HgZn2TeSe2 (space group No. 44) by HISS -> unit cell volume 317.3 Å³, number of formula units Z 2